Calculated properties

When HfW2Se8 [P-3m1] is calculated with Hartree-Fock, the calculated electronic band gap is 5.60 eV.
We ran r²SCAN+D3(BJ) on monoclinic C₄H₇BrClNS₂ [Cc] and found that its calculated electronic band gap is 2.50 eV.
When triclinic C₇H₈O₂Te [P1̄] (under 4 GPa pressure) is calculated with HLE17, the calculated electronic band gap is 1.84 eV.
We ran HSE06 on orthorhombic Mg₂Co₄AsP₃ [Amm2] and found that its calculated electronic band gap is 0.00 eV.